DFT results

At the DFT-PBE level, NiMgLa2O6 (space group R-3) shows a volume of the unit cell (hexagonal axes) of 351.9 Å³ and a number of formula units Z of 3.

At the MACE-MPA-0 (machine-learned potential) level, kieserite-type MgH2SeO5 (space group C2/c) shows a volume of the unit cell of 405.6 Å³ and a number of atoms in the cell of 36.

According to r²SCAN+D4, (C2H6SBr)2(TeBr6) (space group P-1) has a volume of the unit cell (27 atoms) of 506.5 Å³.

At the DFT-r2SCAN level, Zn5SeS4 (space group I-4) shows a volume of the unit cell of 403.2 Å³, a number of formula units Z of 2 and a volume per atom of 20.16 Å³.

According to MACE-MPA-0 (machine-learned potential), Pd4MnTi3 (space group P4/mmm) has a volume of the unit cell (8 atoms) of 120.8 Å³.

According to DFT-PBEsol, TiHfC2 (space group P4/mmm) has a volume of the unit cell of 44.90 Å³, a number of formula units Z of 1 and a volume per atom of 11.23 Å³.

According to rSCAN, B2 GaRh has a volume of the unit cell (Z = 1) of 27.14 Å³.

According to DFT-r2SCAN, MgAg6In2 (space group P42/mnm) has a volume of the unit cell of 331.9 Å³ and a number of atoms in the cell of 18.